Calculations on hexagonal Nb2CN in P63/mmc with r2SCAN yield a net magnetic moment of 0.00 μB/formula unit.
With PBEsol, we obtain for GdAgAl3 in I4mm (remark: other calculations of this phase find no net moment) a net magnetic moment of 7.04 μB/formula unit.
Calculations on rhombohedral PbK9 in R-3 with r2SCAN yield a net magnetic moment of 1.22 μB/formula unit.
With r2SCAN, we obtain for CuGa2VN4 in P2221 a net magnetic moment of 0.00 μB/formula unit.
With HSE06, we obtain for hauerite (manganese disulfide) in Pa-3 (remark: in its own antiferromagnetic order) a net magnetic moment of 0.00 μB/formula unit.
With r2SCAN, we obtain for Sr4Nb3O10 in I4/mmm a net magnetic moment of 0.00 μB/formula unit.
With r2SCAN+rVV10, we obtain for tetragonal BePr2Sb4 in P-4m2 (remark: 4f moments left out) a net magnetic moment of 0.00 μB/formula unit.
Calculations on Cd3SbI3 in Amm2 with r2SCAN+rVV10 yield a net magnetic moment of 0.00 μB/formula unit.